Task: estimate the PET-OMAD-S (machine-learned potential) result for In4Sb3P [P-43m].
Answer: longitudinal sound speed in the polycrystalline material 3.642 km s⁻¹, vt (polycrystal) 1.885 km s⁻¹ and elastic Debye temperature θD 197.8 K

Task: estimate the DFT-PBEsol result for orthorhombic ScHfIr8 [Amm2, no. 38].
Answer: thermal pressure coefficient at 300 K (PBEsol) 6.10 MPa/K

Task: estimate the the RPA on the volume (on PBEsol's orbitals) result for monoclinic KLiZnO2 [C2/m, no. 12].
Answer: volume in the random-phase approximation 12.86 Å³ per atom

Q: What does DFT-r2SCAN give for hexagonal Zr5Ti4Be12Te3 [P-62m, no. 189]?
A: The modulus of rigidity (G) is 87 GPa and the modulus of elasticity is 207 GPa.

Q: What does DFT-HSE06 give for monoclinic Na3YCu2Se4 [P2_1/m, no. 11]?
A: The calculated Eg (direct) is 1.86 eV, the crystal density is 4.57 g/cc and the E_hull (compound itself excluded from the hull) is 41 meV/atom.

Q: What does DFT-r2SCAN give for cubic NaIrHgH6 [F-43m, no. 216]?
A: The formation enthalpy is -0.10 eV/atom.

Q: What does MACE-MPA-0 (machine-learned potential) give for CaC6 [Pm-3m]?
A: The lowest q = 0 optical phonon frequency ν_opt (minus sign if imaginary) is -370.0 cm-1.

Q: What does DFT-r2SCAN give for the (20-1) surface of monoclinic niobium diarsenide (NbAs2) [C2/m, no. 12]?
A: The work function Φ is 4.99 eV.

Task: estimate the PBE+D3(BJ) result for a 2D slab of CdI2-type stannic selenide (5 layers).
Answer: energy of cleavage 0.39 J m-2

Q: What does r²SCAN+U give for monoclinic CaLa2FeO6 [C2/m, no. 12]?
A: The net magnetic moment μ is 0.00 Bohr magnetons per atom.

Task: estimate the DFT-r2SCAN result for cubic LiRh2In [Fm-3m, no. 225].
Answer: crystal density 9.22 g/cc, cohesive energy of the solid 4.06 eV/atom and DOS at EF 0.51 per eV per atom

Task: estimate the r²SCAN+rVV10, averaged at 300 K result for monoclinic Bi2ICl [C2/m, no. 12].
Answer: mean hole effective mass mh* 0.41 m_0